DFT results

Cd1 In2 O6 Ti1 (R3)
functional: DFT (r2SCAN)
electron density-of-states effective mass: 0.37 mₑ
hole density-of-states effective mass: 10.00 mₑ
closest approach in energy of the next band to the lowest conduction band in the vicinity of the CBM: 0.75 eV
minimum directional electron effective mass: 0.32 mₑ
m*_e along the heaviest axis: 0.53 mₑ
splitting between the spin-up and spin-down conduction band minima: 0.00 eV